First-principles data

| crystal | space group | functional | result |
|---|---|---|---|
| K2PdCl2F2 | Cmmm | r2SCAN meta-GGA | unit cell volume 307.4 Å³; number of formula units Z 2 |
| Cs$_{2}$Se$_{3}$ (cesium selenide) | Cmc2$_{1}$ | GGA-PBEsol | unit cell volume (Z = 4) 719.6 Å³ |
| beta-GaS | P6$_{3}$/mmc | r2SCAN+rVV10 | unit cell volume (Z = 4) 172.7 Å³; volume per atom 21.59 Å³ |
| BiCu2CeO2Se2 | P4mm | PBEsol+U | unit cell volume (8 atoms) 134.1 Å³; volume per atom 16.77 Å³ |
| Fe-Rh-Cu compound Fe$_{2}$Rh$_{9}$Cu | P4/mmm | r2SCAN meta-GGA | unit cell volume (Z = 1) 161.3 Å³ |
| Hf$_{3}$S$_{5}$Se | R3 | r2SCAN+D3(BJ) | unit cell volume (hexagonal axes, 27 atoms) 618.1 Å³ |
| W4AlC3 | P63/mmc | GGA-PBE | unit cell volume 195.8 Å³; number of formula units Z 2 |
| Ti-Ta-Al compound Ti$_{2}$TaAl$_{3}$ | Pmmm | r2SCAN-L | unit cell volume 96.75 Å³; number of atoms in the cell 6 |
| TiPdGe | F-43m | r2SCAN meta-GGA | unit cell volume (Z = 4) 207.2 Å³ |
| Te | Pm-3m | vdW-DF2 | unit cell volume (1 atom) 37.03 Å³; volume per atom 37.03 Å³ |
| Al$_{6}$S$_{7}$ (aluminum sulfide) | P2$_{1}$/m | MACE-MPA-0 (machine-learned potential) | unit cell volume (Z = 2) 482.4 Å³; volume per atom 18.55 Å³ |
| ZnHg2S3 | Cc | Stillinger-Weber (force field) | unit cell volume 557.4 Å³; number of atoms in the cell 24 |
| Fe-Ni compound Fe$_{4}$Ni | I4/mmm | MEAM (force field) | unit cell volume 117.0 Å³; number of atoms in the cell 10; volume per atom 11.70 Å³ |
| RbAsF$_{6}$ | R$\bar{3}$ | r2SCAN+rVV10 | unit cell volume (hexagonal axes) 343.2 Å³; number of formula units Z 3 |
| KScRu2O6 | Amm2 | GGA-PBE | unit cell volume (20 atoms) 244.2 Å³ |
| CoNiSi4 | R-3m | GGA-PBEsol | unit cell volume (hexagonal axes) 227.6 Å³; number of atoms in the cell 18 |